CuNbO₃ (P2₁/c), niobium antisite on the copper site (Nb_Cu) by r²SCAN with HSE06 band edges (remark: further charges may be stable) → transition level above valence band (+4/+2) 1.66 eV, transition level below conduction band (+4/+2) 0.16 eV
gamma-B₃BiO₆, carbon on the oxygen site (C_O), 4e (0.23, 0.58, 0.94) by r²SCAN with HSE06 band edges → transition level above valence band (+4/+3) 2.25 eV, transition level below conduction band (+4/+3) 2.69 eV, transition level above valence band (-1/-2) 2.87 eV, transition level below conduction band (-1/-2) 2.07 eV
B₆F₂Li₂O₉ (Cc), oxygen vacancy (V_O), position 4a, x/a = 0.25, y/b = 0.31, z/c = 0.57 by DD-RSH-CAM → transition level above valence band (+2/0) 5.99 eV, transition level below conduction band (+2/0) 5.31 eV
CaV2O6 (C2/m), Mo on V's site by DD-RSH-CAM → transition level above valence band (+1/0) 4.42 eV, transition level below conduction band (+1/0) 1.99 eV
wolframite-type GaO₄Ta, oxygen vacancy (V_O), 4g (0.23, 0.11, 0.92) by r²SCAN with HSE06 band edges → transition level above valence band (+2/0) 3.61 eV, transition level below conduction band (+2/0) 1.53 eV, transition level above valence band (0/-1) 4.73 eV, transition level below conduction band (0/-1) 0.41 eV, transition level above valence band (-1/-2) 4.84 eV, transition level below conduction band (-1/-2) 0.30 eV
a-AlN, carbon on the nitrogen site (C_N), ⟨…⟩ over sites by HSE06 (remark: this method failed its lab check in oxides; a learned potential made the glass) → transition level above valence band (+2/0) 1.07 eV, transition level below conduction band (+2/0) 2.45 eV, transition level above valence band (+1/-1) 1.42 eV, transition level below conduction band (+1/-1) 2.10 eV
B₅NaO₉Pb (P2₁/c), magnesium on the sodium site (Mg_Na) by HSE06 (remark: further charges may be stable) → transition level above valence band (+1/0) 4.90 eV, transition level below conduction band (+1/0) 1.05 eV, transition level above valence band (0/-1) 5.33 eV, transition level below conduction band (0/-1) 0.62 eV
ordered Ga₀.₂₅Al₀.₇₅Sb (P4̄3m), iron on the gallium site (Fe_Ga) by r²SCAN+rVV10 with HSE06 band edges → transition level above valence band (0/-1) 0.52 eV, transition level below conduction band (0/-1) 0.60 eV
ordered ZnSiAs₁.₅P₀.₅ (C2), silicon vacancy (V_Si) by r²SCAN with HSE06 band edges → transition level above valence band (-2/-3) 1.29 eV, transition level below conduction band (-2/-3) 0.50 eV, transition level above valence band (-3/-4) 1.67 eV, transition level below conduction band (-3/-4) 0.12 eV
alpha-quartz GeO2 (P3121), Hf on Ge's site next to a vacancy of Ge by PBE0 (remark: the host may rearrange around Hf_Ge–v_Ge(+1)) → transition level above valence band (+1/0) 0.79 eV
NaO₈Ta₃ (Ibam), manganese on the tantalum site (Mn_Ta), 8j, frac. coords. 0.24 0.26 0 by r²SCAN with HSE06 band edges → transition level above valence band (-2/-3) 3.63 eV, transition level below conduction band (-2/-3) 0.60 eV
GaNbO₄ (C2/m), niobium self-interstitial (Nbᵢ) by HSE06 → transition level above valence band (+2/+1) 3.92 eV, transition level below conduction band (+2/+1) 1.20 eV, transition level above valence band (+1/0) 4.14 eV, transition level below conduction band (+1/0) 0.98 eV
a-ZrO₂, interstitial zinc (Znᵢ), ⟨…⟩ over sites by r2SCAN (remark: the same calculation in HSE06 failed its lab check; a learned potential made the glass) → transition level above valence band (+2/+1) 3.47 eV, transition level above valence band (+1/0) 2.69 eV, transition level above valence band (+2/0) 3.08 eV
AgBi₂InS₅ (Cmc2₁), lead on the bismuth site (Pb_Bi), position 4a, x/a = 0, y/b = 0.35, z/c = 0.28 by HSE06 → transition level above valence band (+1/-1) 0.13 eV, transition level below conduction band (+1/-1) 1.73 eV
As₃Ca₄ (Pbam), tin on the arsenic site (Sn_As), crystallographic site 4f, (x, y, z) = (0, 0.5, 0.12) by r²SCAN+rVV10 with HSE06 band edges (remark: further charges may be stable) → transition level above valence band (0/-1) 0.22 eV, transition level below conduction band (0/-1) 0.91 eV
alpha-GaN, interstitial potassium (Kᵢ) by r²SCAN with HSE06 band edges → transition level above valence band (+1/0) 3.17 eV, transition level below conduction band (+1/0) 0.03 eV
alpha-BaZn2As2 (Pnma), O on As's site, site 4c at 0.35 0.25 0.04 by r²SCAN with HSE06 band edges → transition level above valence band (+1/-1) 0.54 eV, transition level below conduction band (+1/-1) 0.24 eV
2H-Se₂W, complex of a tungsten vacancy and chlorine on the selenium site (V_W–Cl_Se) by HSE06 → transition level above valence band (0/-1) 0.51 eV, transition level below conduction band (0/-1) 0.93 eV, transition level above valence band (-1/-2) 1.02 eV, transition level below conduction band (-1/-2) 0.43 eV
AsRuTa (F4̄3m), ruthenium vacancy (V_Ru) by r²SCAN with HSE06 band edges → transition level above valence band (+2/+1) 1.04 eV, transition level below conduction band (+2/+1) 0.29 eV
β-Si3N4 (P63/m), Ga on Si's site by HSE06 (remark: further charges may be stable) → transition level above valence band (0/-1) 0.69 eV, transition level below conduction band (0/-1) 5.08 eV